{"formula": "Ta2NiP", "sg": "P21/m", "xc": "r2SCAN meta-GGA", "imaginary part of the interband dielectric function at 0.5 eV": 39, "imaginary part of the interband dielectric function at 0.75 eV": 31, "imaginary part of the interband dielectric function at 1 eV": 25, "imaginary part of the interband dielectric function at 1.25 eV": 27, "imaginary part of the interband dielectric function at 1.5 eV": 27, "imaginary part of the interband dielectric function at 2 eV": 23}
{"formula": "chalcopyrite CuGaTe2", "sg": "I-42d", "case": "Cu vacancy", "xc": "HSE06 hybrid DFT", "(0/-) charge transition level above the VBM [eV]": 0.03, "(0/-) charge transition level below the CBM [eV]": 1.37}
{"formula": "hexagonal Hg2NBr", "case": "Cl at the Br position (Cl_Br) (11-fold site), 1 of 8 replaced", "xc": "HSE06 hybrid DFT", "a-axis lattice constant [angstrom]": 6.673, "c lattice constant [angstrom]": 11.26, "mean dopant-site bond length (CN = 11) [angstrom]": 3.550, "change in average atomic volume [%]": -0.274}
{"formula": "tetragonal NaYbCu2F8 (sodium ytterbium copper fluoride)", "sg": "I422", "xc": "r2SCAN meta-GGA", "heat of formation [eV/atom]": -2.8}
{"formula": "tetragonal Sn2TiO4 (tin titanium oxide)", "sg": "P42/mbc", "case": "Ge at the Ti position (Ge_Ti), 1 of 4 replaced", "xc": "HSE06 hybrid DFT", "remark": "doubtful: it includes the strain energy of another functional's geometry", "substitutional energy [eV]": 4.8}
{"formula": "tetragonal Nb3In intermetallic", "sg": "P4/mmm", "case": "neutral In monovacancy (V_In), 32-atom supercell", "xc": "SOGGA", "density of states within about 0.4 eV of the Fermi energy [states/eV per atom]": 0.714}
{"formula": "tetragonal YAu2Zn6 intermetallic", "sg": "P4/mmm", "xc": "r2SCAN meta-GGA", "spectral width of the hyperbolic regime [eV]": 0.00, "average interband contribution to Im(ε) in the 800–2500 nm range": 33}
{"formula": "tetragonal Ba2CuOsO6 (barium copper osmium oxide)", "sg": "I4/mmm", "xc": "r2SCAN meta-GGA", "remark": "without LO-TO splitting", "highest phonon wavenumber at q = 0 (without LO–TO splitting) [cm-1]": 680}
{"formula": "orthorhombic Pd3Bi intermetallic", "sg": "Pmmn", "xc": "r2SCAN meta-GGA", "imaginary part of the interband dielectric function at 0.5 eV": 58, "imaginary part of the interband dielectric function at 0.75 eV": 51, "imaginary part of the interband dielectric function at 1 eV": 46, "imaginary part of the interband dielectric function at 1.25 eV": 35, "imaginary part of the interband dielectric function at 1.5 eV": 23, "imaginary part of the interband dielectric function at 2 eV": 21}
{"formula": "tetragonal SrPdCuGe2 (strontium palladium copper germanide)", "sg": "I-4m2", "xc": "DFT (PBEsol)", "density of states within about 0.2 eV of the Fermi energy [states/eV per atom]": 0.471}
{"formula": "rhombohedral Sc2AsTe", "sg": "R-3m", "xc": "r2SCAN meta-GGA", "basal-plane ρλ [10⁻¹⁶ Ω m²]": 14.49, "ρλ along the c-axis [10⁻¹⁶ Ω m²]": 37.25}
{"formula": "monoclinic SiTeS", "sg": "P21/c", "case": "(100)-oriented surface", "xc": "r²SCAN+rVV10", "surface semi-local DFT electron affinity (EA) [eV]": 3.62, "surface IE (semilocal DFT) [eV]": 5.60}
{"formula": "orthorhombic CsTiVF6 (cesium titanium vanadium fluoride)", "sg": "Imma", "xc": "r²SCAN+U", "frequency of the lowest Γ-point optical mode [cm-1]": 25}
{"formula": "CuMnO2", "sg": "C2/m", "xc": "r²SCAN+U", "average electron effective mass [m_0]": 1.20}
{"formula": "kyawthuite (BiSbO4)", "xc": "r²SCAN+rVV10", "heat of formation [eV/atom]": -1.6}
{"formula": "PaAs(100) (Fm-3m) on InSe(0001) (P63/mmc)", "xc": "r²SCAN+rVV10", "remark": "this method failed a lab check: work of separation", "ideal work of separation (W_sep) [J m-2]": 0.59}
{"formula": "tetragonal Zr4AgIn5 intermetallic", "sg": "P4/mmm", "xc": "r2SCAN meta-GGA", "4d-projected electron count per Zr site in the occupied bands": 3.1, "zirconium 4d band centre (filled states only, Fermi level at zero) [eV]": -1.63, "4d-projected electron count per Ag site in the occupied bands": 9.8, "silver 4d band centre (filled states only, Fermi level at zero) [eV]": -5.54, "5s-projected electron count per In site in the occupied bands": 1.1, "indium 5s band centre (filled states only, Fermi level at zero) [eV]": -6.22}
{"formula": "hexagonal Zr2Si (zirconium silicide)", "sg": "P-62m", "xc": "r2SCAN meta-GGA", "imaginary part of the interband dielectric function at 3 eV": 15, "imaginary part of the interband dielectric function at 5 eV": 8.2}
{"formula": "triclinic NpI2Cl5", "sg": "P-1", "xc": "HSE06 hybrid DFT", "calculated energy band gap [eV]": 0.8}
{"formula": "monoclinic ordered CuAlTe0.5S1.5", "sg": "C2", "case": "Cu on the Al site (Cu_Al)", "xc": "HSE06 hybrid DFT", "(-/2-) charge transition level above the VBM [eV]": 1.25, "(-/2-) charge transition level below the CBM [eV]": 1.13}
{"formula": "monoclinic C2H10F7N2Ta", "sg": "C2/c", "xc": "HSE06 hybrid DFT", "calculated energy band gap [eV]": 7.6}
{"formula": "orthorhombic Cs2PtAs2 (cesium platinum arsenide)", "sg": "Cmcm", "xc": "r2SCAN meta-GGA", "VRH shear modulus G [GPa]": 8.68, "E_VRH [GPa]": 22.66, "ν_H": 0.305, "longitudinal acoustic velocity (polycrystalline average) [km s⁻¹]": 2.297, "polycrystalline transverse sound velocity [km s⁻¹]": 1.216}
{"formula": "rhombohedral Ba2La2NiTe2O12", "sg": "R-3", "xc": "r²SCAN+U", "averaged Ba self-IFC [N/m]": 101, "averaged La self-IFC [N/m]": 178, "averaged Ni self-IFC [N/m]": 163, "averaged Te self-IFC [N/m]": 743, "averaged O self-IFC [N/m]": 193}
{"formula": "trigonal Pb3Mg3(TeO6)(PO4)2", "sg": "P321", "xc": "r2SCAN meta-GGA", "most intense Raman peak [cm-1]": 90, "integrated intensity of the strongest Raman line as a percentage of the total": 26, "scattering efficiency of the strongest Raman-active phonon [×10⁻⁹ per cm per sr]": 100, "sum of the scattering efficiencies of all Raman lines [×10⁻⁹ per cm per sr]": 400, "average ion-clamped dielectric constant": 3.42}